tetragonal GaMoNbTi (P4mm, tetragonal)
functional: r²SCAN
Ti 3d electron count per atom (filled states): 2.8
centroid of the occupied Ti 3d PDOS (EF = 0): -1.78 eV
Nb 4d electron count per atom (filled states): 4.2
centroid of the occupied Nb 4d PDOS (EF = 0): -2.21 eV
Mo 4d electron count per atom (filled states): 5.3
centroid of the occupied Mo 4d PDOS (EF = 0): -2.09 eV

La6CuIn2 (P-62m)
functional: r²SCAN
calculated VBM–CBM gap: 0.0 eV

monoclinic BaO17Si5Y4 (P21/m, monoclinic), point defect Zr_Y, site 4f at 0.35 0.66 0.02
functional: HSE06
(0/+1) level relative to the valence band maximum: 5.27 eV
(0/+1) level's depth below the conduction band minimum: 1.37 eV
(-1/0) level relative to the valence band maximum: 6.47 eV
(-1/0) level's depth below the conduction band minimum: 0.17 eV

orthorhombic Br4HgNa2 (Cmmm, orthorhombic)
functional: PBEsol
low-frequency dielectric constant: 8

(010) triclinic C5H10N7NaO2 surface (P-1, triclinic), terminated by H (out of CH) over CN, H, a half layer of N, C, CH, H, N, H, C, C (out of CH) and H, from the bulk band edges
functional: r2SCAN+rVV10
surface electron affinity (EA): 1.3 eV

monoclinic NiSSe2Y4 (P2/m, monoclinic)
functional: r²SCAN
shear modulus μ: 42.9 GPa
elastic modulus: 108 GPa
negative ratio of transverse to axial strain: 0.26
ρ: 5.44 g/cm^3
bulk modulus (K): 75.3 GPa
universal anisotropy index A^U: 0.46

orthorhombic NaO5PV (Pnma, orthorhombic)
functional: r2SCAN+U
E above hull: 32 meV atom⁻¹
ρ: 3.38 g/cm^3

rhombohedral C2MnNa2O6 (R-3, rhombohedral)
functional: r2SCAN+U
electron density-of-states effective mass: 1.0 mₑ
Nc at 300 K: 2.6e+19 cm^-3
ΔE to next CB (same spin): 0.53 eV
hole effective mass: 4.4 mₑ
m*_DOS,h: 6.6 mₑ
effective valence band density of states (300 K): 4.3e+20 cm^-3

trigonal CV2 (P-3m1, trigonal)
functional: PBEsol+DMFT
maximum long-time d-shell magnetic moment in the paramagnetic phase: 0.092 Bohr magnetons
largest unscreened (instantaneous) d-shell local moment: 1.771 Bohr magnetons

Sc2Rh5InSi2 (P4/mbm)
functional: r²SCAN
400–700 nm absorption cross section per volume of a sphere in water in the small-particle limit: 16 μm²/μm³
700–1350 nm absorption cross section per volume of a sphere in water in the small-particle limit: 4.4 μm²/μm³

tetragonal Ba2Ca2OSb2 (I4/mmm, tetragonal), free carriers (electrons)
functional: HSE06+SOC
maximum PF/τ at 300 K: 2.7 ×10¹⁰ W/(m K² s)
maximum PF/τ at 600 K: 7.1 ×10¹⁰ W/(m K² s)
maximum PF/τ at 900 K: 12 ×10¹⁰ W/(m K² s)

S2Ti, 2D sheet, +3% biaxial strain in its plane
functional: SevenNet-l3i5 (machine-learned potential)
total energy per atom referenced to zero strain: 15.94 meV atom⁻¹
average in-plane stress σ2D (+ tensile, − compressive): 2.368 N/m

KBiS2 (R-3m), F on S's site, in the growth that favours it most
functional: r2SCAN+rVV10 with HSE06 band edges
E_f(q = +1, EF = E_VBM): -0.81 eV
E_f(q = -1, EF = E_VBM): 3.15 eV

low quartz (O2Si), B_Si–As_Si complex
functional: PBE0
remark: the host may rearrange around As_Si–B_Si(-2)
(-2/0) level relative to the valence band maximum: 5.74 eV

cubic Ge6Ru7Sc4 (Im-3m, cubic)
functional: r²SCAN
shear modulus μ: 84.2 GPa
elastic modulus: 218 GPa
negative ratio of transverse to axial strain: 0.29
ρ: 8.24 g/cm^3
bulk modulus (K): 175 GPa
universal anisotropy index A^U: 0.00

hexagonal Bi3Gd5 (P63/mcm, hexagonal)
functional: r2SCAN+rVV10
normalized volume derivative of the magnetic moment, (V/M)(dM/dV): 0.08
bulk modulus (K): 61.1 GPa

tetragonal Au3Cd2 (I4/mmm, tetragonal), on the lattice of Au3Ag2
functional: r²SCAN
lowest zone-center optical phonon frequency (negative if imaginary): 44.15 cm-1

(11-21) hexagonal LaRh3Si2 surface (P6/mmm, hexagonal), terminated by a half layer of Rh over LaRh2Si2
functional: r²SCAN
E_surf: 1.6 J/m2

monoclinic Br6KLiNb (C2/c, monoclinic)
functional: r2SCAN+rVV10
calculated smallest direct gap: 0.40 eV

monoclinic IrLa7Pt4 (Cm, monoclinic)
functional: r²SCAN
La 5d partial density of states at the Fermi level per eV per La atom: 0.78
La 4f partial density of states at the Fermi level per eV per La atom: 0.086
Ir 5d partial density of states at the Fermi level per eV per Ir atom: 0.098
Pt 5d partial density of states at the Fermi level per eV per Pt atom: 0.071

tetragonal IOPr (P4/nmm, tetragonal)
functional: r2SCAN+rVV10
vibrational free energy F_vib at T = 50 K: 38 meV atom⁻¹
vibrational free energy F_vib at T = 100 K: 33 meV atom⁻¹
vibrational free energy F_vib at T = 200 K: 12 meV atom⁻¹
vibrational free energy F_vib at T = 298 K: -18 meV atom⁻¹
vibrational free energy F_vib at T = 600 K: -152 meV atom⁻¹
vibrational free energy F_vib at T = 1000 K: -388 meV atom⁻¹

tetragonal Co3Pd (I4/mmm, tetragonal)
functional: r²SCAN
400–700 nm absorption cross section per volume of a sphere in water in the small-particle limit: 13 μm²/μm³
700–1350 nm absorption cross section per volume of a sphere in water in the small-particle limit: 3.9 μm²/μm³

rhombohedral S2Sn (R-3m, rhombohedral), point defect Sb_Sn, site 3a at 0 0 0
functional: r2SCAN+rVV10 with HSE06 band edges
(0/+1) level relative to the valence band maximum: 1.44 eV
(0/+1) level's depth below the conduction band minimum: 0.83 eV
(-1/0) level relative to the valence band maximum: 1.88 eV
(-1/0) level's depth below the conduction band minimum: 0.39 eV

cubic AuBa2LuO6 (Fm-3m, cubic)
functional: HSE06
calculated VBM–CBM gap: 3.1 eV

tetragonal TaW7 (P4/mmm, tetragonal)
functional: r²SCAN
percentage change in lattice constant a for a volume change of 1%: 0.33
percent expansion of the c axis for 1% volume expansion: 0.34

trigonal KO6Rb3SSe (P3m1, trigonal)
functional: PBE0-1/3
calculated VBM–CBM gap: 7.1 eV

WPtCu (I4mm)
functional: vdW-DF3-opt1
volume per atom: 14 Å³ per atom

Ca3Mg2Au4 (C2/m)
functional: r²SCAN
free-carrier plasma frequency: 4.24 eV
square root of the mean-square Fermi velocity: 5.73 ×10⁵ m/s
electrical resistivity times electron MFP: 17.4 ×10⁻¹⁶ Ω m²
ωp,min: 3.65 eV
largest intraband plasma frequency: 4.91 eV
product of bulk resistivity and mean free path (ρ0λ) along the optimal axis: 13.9 ×10⁻¹⁶ Ω m²

hexagonal C(0001) covered by Ti3Al(0001)
functional: r2SCAN+rVV10
work of separation: 1.59 J/m2
shortest nearest-neighbour distance across the interface: 2.20 angstrom
work function of Ti3Al minus that of C: 0.07 eV

trigonal Cl3Y (P-31c, trigonal)
functional: r2SCAN+rVV10
exfoliation energy normalised by in-plane area: 9.2 meV/Å²
per-atom exfoliation energy: 47 meV atom⁻¹
monolayer IP: 8.74 eV
electron affinity (EA) of a single layer: 3.19 eV
monolayer thickness between outermost atomic centers: 2.95 angstrom

monoclinic O7Sc2Ti2 (C2/m, monoclinic)
functional: r²SCAN
absolute value of the nuclear quadrupole coupling constant of titanium: 6.40 MHz
highest Ti NQR frequency: 1.37 MHz

trigonal F6NaSrTl (P-31c, trigonal)
functional: r2SCAN shifted to the HSE06 gap
refractive index extrapolated to infinite wavelength: 1.47
optical dielectric constant: 2.16
RI at 589 nm: 1.48
static electronic birefringence: 0.018
birefringence Δn at 589 nm: 0.019
Abbe number: 55